Calculations on ZnCu5 (space group Amm2) with r²SCAN yield an E above hull of 13 meV atom⁻¹, an E_coh of 3.53 eV per atom, a D(E_F) of 0.29 per eV per atom, a γ_band of 4.08 mJ/(mol K²) and a volumetric mass density of 9.02 g/cm3.
With r²SCAN, we obtain for AgPd2IrSc4 (space group R-3m) an E above hull of 6 meV atom⁻¹, an E_coh of 5.10 eV per atom, a D(E_F) of 0.52 per eV per atom, a γ_band of 9.84 mJ/(mol K²), a volumetric mass density of 7.98 g/cm3 and an energy of formation including the spin-orbit interaction of -0.811 eV per atom.